[PET-OMat-S (machine-learned potential)] MnCoF4 (space group Cmmm, #65): volume of the unit cell = 155.3 Å³, number of atoms in the cell = 12
[PET-MAD-S 1.6+D3(BJ) (machine-learned potential)] AsP (space group P21, #4) (remark: doubtful: it relaxed to a cell whose proportions differ from the given one's by over 8%): volume of the conventional unit cell = 86.60 Å³, number of atoms in the cell = 4, volume per atom = 21.65 Å³
[MACE-MPA-0 (machine-learned potential)] Ag6Cu (space group R-3, #148): unit cell volume (hexagonal axes) = 362.4 Å³, number of atoms in the cell = 21
[MACE-MPA-0+D3(BJ) (machine-learned potential)] Zn5HgTe6 (space group P31m, #157): volume of the conventional unit cell (Z = 1) = 355.8 Å³, volume per atom = 29.65 Å³
[r²SCAN] Cd7Sn (space group P4/mmm, #123): cell volume V = 180.7 Å³, number of formula units Z = 1
[r²SCAN] ZnGe8N10 (space group R-3, #148): unit cell volume (hexagonal axes) = 2392 Å³, number of formula units Z = 9
[GAM] 1:2 ordered perovskite Ba3CaTa2O9: cell volume = 229.1 Å³, number of formula units Z = 1
[LDA] IrB (space group P63/mmc, #194): unit cell volume = 40.38 Å³, number of formula units Z = 2, volume per atom = 10.10 Å³
[LDA] TaNbN2 (space group Cmc21, #36): cell volume = 167.3 Å³, number of formula units Z = 4, volume per atom = 10.46 Å³
[WC] Sc2InAlN4 (space group Pm): unit cell volume = 107.9 Å³, number of formula units Z = 1
[SevenNet-l3i5 (machine-learned potential)] Co4FeRu3 (space group Im-3m, #229): volume of the conventional unit cell = 191.2 Å³, number of formula units Z = 2, volume per atom = 11.95 Å³
[AM05] Ba2Cd4InSi3 (space group P-4m2, #115): conventional cell volume (Z = 1) = 244.2 Å³
[PET-OMat-S (machine-learned potential)] Cd2GeSiN4 (space group I-4, #82): unit cell volume (16 atoms) = 204.8 Å³, volume per atom = 12.80 Å³
[GGA-PBE] La2Pd3IrGa4 (space group P4mm, #99): conventional cell volume = 198.6 Å³, number of formula units Z = 1
[r²SCAN] Ni4Cu2InGa (space group I4/mmm): cell volume = 194.9 Å³, number of formula units Z = 2
[MACE-MPA-0 (machine-learned potential)] NaLiPb2Cl6 (space group R3, #146): unit-cell volume (hexagonal axes) = 833.2 Å³, number of atoms in the cell = 30